At the r2SCAN and r2SCAN+rVV10 level, KLaGeS4 (P21) shows a highest polar longitudinal optical phonon frequency of 441 cm-1.

At the r2SCAN and r2SCAN+rVV10 level, PdB2S4O16 (P-1, #2) shows a highest polar longitudinal optical phonon frequency of 1418 cm-1.

According to DFT-r2SCAN, HfOSe (P213, #198) has a highest polar longitudinal optical phonon frequency of 578 cm-1.

According to r2SCAN and r2SCAN+rVV10, BaP3 (P21/c) has a highest polar longitudinal optical phonon frequency of 441 cm-1.

At the r2SCAN and r2SCAN+rVV10 level, GaLaBa2S5 (P-1, #2) shows a highest polar longitudinal optical phonon frequency of 389 cm-1.

According to DFT-r2SCAN, MgSn2F6 (P21/c) has a highest polar longitudinal optical phonon frequency of 532 cm-1.

According to DFT-r2SCAN, La3ONS2 (C2/m, #12) has a highest polar longitudinal optical phonon frequency of 600 cm-1.

According to DFT-r2SCAN, Zn2TeO5 (C2/c, #15) has a highest polar longitudinal optical phonon frequency of 779 cm-1.

At the r2SCAN and r2SCAN+rVV10 level, Zn2CdMg2Se5 (Imm2, #44) shows a highest polar longitudinal optical phonon frequency of 327 cm-1.

According to DFT-r2SCAN, chalcopyrite magnesium silicon arsenide (I-42d, #122) has a highest polar longitudinal optical phonon frequency of 415 cm-1.

At the r2SCAN and r2SCAN+rVV10 level, CdMgTeSe (Cc, #9) shows a highest polar longitudinal optical phonon frequency of 308 cm-1.

At the r2SCAN and HSE06 level, CrBeY3S7 (P63, #173) shows a highest polar longitudinal optical phonon frequency of 555 cm-1.